Calculated properties

* KGeH₃ [P2₁/m]: SG4 volume of the unit cell (10 atoms) 161.1 Å³, volume per atom 16.11 Å³
* CuPt₃ [Pmmm]: DFT-r2SCAN volume of the conventional unit cell (Z = 1) 58.14 Å³
* Zr3N4 [Fd-3m]: MACE-MPA-0 (machine-learned potential) unit-cell volume (56 atoms) 772.7 Å³
* In4Ga2TeSe5 [Cm]: PET-OMat-S+D3(BJ) (machine-learned potential) unit cell volume 685.7 Å³, number of formula units Z 2
* Fe₅Co₂Ga [P4/mmm]: DFT-r2SCAN volume of the conventional unit cell 94.16 Å³, number of atoms in the cell 8
* Sb [I4₁/amd]: PET-OMat-S (machine-learned potential) cell volume 117.9 Å³, number of atoms in the cell 4, volume per atom 29.47 Å³
* C₄H₁₂Cl₂CuN₂₀ [P4nc]: rVV10 cell volume (78 atoms) 787.4 Å³, volume per atom 10.09 Å³
* Ti₃Mo₄ [I4/mmm]: DFT-r2SCAN unit cell volume 223.6 Å³, number of atoms in the cell 14, volume per atom 15.97 Å³
* WGa9 [P4/nmm]: DFT-r2SCAN conventional cell volume 1503 Å³, number of atoms in the cell 80
* α-GeTe: r2SCAN+D4 unit-cell volume (hexagonal axes) 167.9 Å³, number of formula units Z 3
* Ti₃Mn₄Ga [P4/mmm]: DFT-r2SCAN unit cell volume (Z = 1) 116.3 Å³
* NbReS₄ [P-6m2]: DFT (LDA) unit cell volume (Z = 1) 102.4 Å³
* Th₂O₂NH [P-4m2]: DFT-r2SCAN volume of the conventional unit cell (6 atoms) 89.04 Å³, volume per atom 14.84 Å³
* PdCN2 [P63/mmc]: MS1 cell volume (8 atoms) 90.89 Å³
* Al₂O₃ [C2/c]: rigid-ion Morse (force field) cell volume V 219.0 Å³, number of atoms in the cell 20
* 1T-MoS₂ [P-3m1]: r2SCAN+rVV10 unit cell volume (3 atoms) 53.58 Å³